compound  space group  theory  remark  result
Bi5Nb3O15  Pnc2  r2SCAN+SOC  The holes are so heavy that they may hop rather than move in bands, which the calculation assumes  σ_b/τ (undoped, 900 K) 0.00020 ×10¹⁸ per Ω m s
Ba3Ga2Sb4  C2/m, #12  r2SCAN+SOC  The undoped crystal's own electrons and holes change the coefficient by 10 μV/K or more up to 10²⁰ per cm³ at 300 K, up to 10²¹ at 600 K and up to 10²¹ at 900 K, and the second set's often at heavier doping and lower temperature too. Those values, of which some even have their sign reversed, hang on the overlap, and on giving electrons and holes the same relaxation time. r2SCAN can close a real gap. HSE06 gives these bands no gap  σ/τ at zero doping and T = 300 K 26 ×10¹⁸ per Ω m s; σ/τ at zero doping and T = 600 K 29 ×10¹⁸ per Ω m s; σ/τ at zero doping and T = 900 K 32 ×10¹⁸ per Ω m s
Mg3PN  P4/mbm  r2SCAN+SOC  -  undoped electrical conductivity over relaxation time along the a axis at 900 K 2.8e-05 ×10¹⁸ per Ω m s; conductivity-to-relaxation-time ratio (undoped, c direction, 900 K) 4.3e-05 ×10¹⁸ per Ω m s
Ag3SbS4  Pmn21, #31  r2SCAN+SOC  The undoped crystal's own electrons and holes change the coefficient by 10 μV/K or more up to 10¹⁸ per cm³ at 600 K and up to 10¹⁹ at 900 K, and the second set's often at heavier doping and lower temperature too. Those values, of which some even have their sign reversed, hang on the gap, and on giving electrons and holes the same relaxation time. r2SCAN usually makes a gap too narrow. HSE06 gives these bands a gap of 1.20 eV  conductivity-to-relaxation-time ratio (undoped, c direction, 300 K) 6.8e-05 ×10¹⁸ per Ω m s; conductivity-to-relaxation-time ratio (undoped, c direction, 600 K) 0.030 ×10¹⁸ per Ω m s; conductivity-to-relaxation-time ratio (undoped, c direction, 900 K) 0.29 ×10¹⁸ per Ω m s
MgSn2O3  Pnma, #62  HSE06+SOC  -  undoped electrical conductivity over relaxation time along the a axis at 900 K 0.00025 ×10¹⁸ per Ω m s; σ_b/τ (undoped, 900 K) 0.00024 ×10¹⁸ per Ω m s; conductivity-to-relaxation-time ratio (undoped, c direction, 900 K) 0.00055 ×10¹⁸ per Ω m s
SrBiS2F  P4/nmm  r2SCAN+SOC  The undoped crystal's own electrons and holes change the coefficient by 10 μV/K or more up to 10¹⁸ per cm³ at 600 K and up to 10¹⁹ at 900 K, and the second set's often at heavier doping and lower temperature too. Those values, of which some even have their sign reversed, hang on the gap, and on giving electrons and holes the same relaxation time. r2SCAN usually makes a gap too narrow. HSE06 gives these bands a gap of 0.70 eV  undoped electrical conductivity over relaxation time along the a axis at 300 K 0.00080 ×10¹⁸ per Ω m s; undoped electrical conductivity over relaxation time along the a axis at 600 K 0.21 ×10¹⁸ per Ω m s; undoped electrical conductivity over relaxation time along the a axis at 900 K 1.5 ×10¹⁸ per Ω m s; conductivity-to-relaxation-time ratio (undoped, c direction, 900 K) 0.0012 ×10¹⁸ per Ω m s
As2SeS2  R-3m  HSE06+SOC  -  undoped electrical conductivity over relaxation time along the a axis at 600 K 0.00023 ×10¹⁸ per Ω m s; undoped electrical conductivity over relaxation time along the a axis at 900 K 0.018 ×10¹⁸ per Ω m s; conductivity-to-relaxation-time ratio (undoped, c direction, 600 K) 6.9e-05 ×10¹⁸ per Ω m s; conductivity-to-relaxation-time ratio (undoped, c direction, 900 K) 0.0057 ×10¹⁸ per Ω m s
Ga3AlP4  I-42m  r2SCAN+SOC  -  σ/τ at zero doping and T = 900 K 0.00014 ×10¹⁸ per Ω m s
half-Heusler TiIrAs  F-43m, #216  r2SCAN+SOC  The undoped crystal's own electrons and holes change the coefficient by 10 μV/K or more up to 10¹⁸ per cm³ at 900 K, and the second set's often at heavier doping and lower temperature too. Those values hang on the gap, and on giving electrons and holes the same relaxation time. r2SCAN usually makes a gap too narrow. HSE06 gives these bands a gap of 1.42 eV  σ/τ at zero doping and T = 600 K 0.00054 ×10¹⁸ per Ω m s; σ/τ at zero doping and T = 900 K 0.030 ×10¹⁸ per Ω m s
Zn5TeSe4  R3m  HSE06+SOC  -  σ/τ at zero doping and T = 600 K 3.3e-05 ×10¹⁸ per Ω m s; σ/τ at zero doping and T = 900 K 0.0024 ×10¹⁸ per Ω m s
BaLaAuTeSe2  Cmcm  r2SCAN+SOC  -  undoped electrical conductivity over relaxation time along the a axis at 900 K 0.0030 ×10¹⁸ per Ω m s; σ_b/τ (undoped, 900 K) 0.00045 ×10¹⁸ per Ω m s; conductivity-to-relaxation-time ratio (undoped, c direction, 900 K) 0.0012 ×10¹⁸ per Ω m s
InSbS  Cm  r2SCAN+SOC  The undoped crystal's own electrons and holes change the coefficient by 10 μV/K or more up to 10¹⁸ per cm³ at 900 K, and the second set's often at heavier doping and lower temperature too. Those values hang on the gap, and on giving electrons and holes the same relaxation time. r2SCAN usually makes a gap too narrow. HSE06 gives these bands a gap of 1.22 eV  σ/τ at zero doping and T = 600 K 0.00067 ×10¹⁸ per Ω m s; σ/τ at zero doping and T = 900 K 0.025 ×10¹⁸ per Ω m s
Rb2CuVS4  Fddd, #70  r2SCAN+SOC  The undoped crystal's own electrons and holes change the coefficient by 10 μV/K or more up to 10¹⁸ per cm³ at 900 K, and the second set's often at heavier doping and lower temperature too. Those values hang on the gap, and on giving electrons and holes the same relaxation time. r2SCAN usually makes a gap too narrow  undoped electrical conductivity over relaxation time along the a axis at 900 K 0.0045 ×10¹⁸ per Ω m s; σ_b/τ (undoped, 900 K) 0.00091 ×10¹⁸ per Ω m s
palladium selenate (PdSeO4)  C2/c, #15  r2SCAN+SOC  The undoped crystal's own electrons and holes change the coefficient by 10 μV/K or more up to 10¹⁸ per cm³ at 900 K, and the second set's often at heavier doping and lower temperature too. Those values hang on the gap, and on giving electrons and holes the same relaxation time. r2SCAN usually makes a gap too narrow. HSE06 gives these bands a gap of 3.26 eV; The holes are so heavy that they may hop rather than move in bands, which the calculation assumes  undoped electrical conductivity over relaxation time along the best-conducting direction at 900 K 0.00075 ×10¹⁸ per Ω m s; undoped electrical conductivity normalised by relaxation time τ (second principal axis, 900 K) 0.00055 ×10¹⁸ per Ω m s; smallest principal value of intrinsic σ/τ at 900 K 0.00046 ×10¹⁸ per Ω m s
cadmium tetraphosphide (CdP4)  P21/c, #14  r2SCAN+SOC  The undoped crystal's own electrons and holes change the coefficient by 10 μV/K or more up to 10¹⁹ per cm³ at 900 K, and the second set's often at heavier doping and lower temperature too. Those values hang on the gap, and on giving electrons and holes the same relaxation time. r2SCAN usually makes a gap too narrow. HSE06 gives these bands a gap of 1.03 eV  undoped electrical conductivity over relaxation time along the best-conducting direction at 300 K 1.4e-05 ×10¹⁸ per Ω m s; undoped electrical conductivity over relaxation time along the best-conducting direction at 600 K 0.017 ×10¹⁸ per Ω m s; undoped electrical conductivity over relaxation time along the best-conducting direction at 900 K 0.25 ×10¹⁸ per Ω m s; undoped electrical conductivity normalised by relaxation time τ (second principal axis, 300 K) 8.4e-06 ×10¹⁸ per Ω m s; undoped electrical conductivity normalised by relaxation time τ (second principal axis, 600 K) 0.0097 ×10¹⁸ per Ω m s; undoped electrical conductivity normalised by relaxation time τ (second principal axis, 900 K) 0.16 ×10¹⁸ per Ω m s
lautite (CuAsS)  -  HSE06+SOC  -  undoped electrical conductivity over relaxation time along the a axis at 300 K 1.2e-05 ×10¹⁸ per Ω m s; undoped electrical conductivity over relaxation time along the a axis at 600 K 0.0097 ×10¹⁸ per Ω m s; undoped electrical conductivity over relaxation time along the a axis at 900 K 0.13 ×10¹⁸ per Ω m s; σ_b/τ (undoped, 300 K) 5.7e-05 ×10¹⁸ per Ω m s; σ_b/τ (undoped, 600 K) 0.045 ×10¹⁸ per Ω m s; σ_b/τ (undoped, 900 K) 0.58 ×10¹⁸ per Ω m s